Calculated properties

LiCaAlP$_{2}$ (space group Pmmm), -2.25% biaxial strain in the (001) plane; DFT-PBE; first-shell Al bond distance (max.): 2.443 Å; strain component in the direction normal to (001): 3.802 %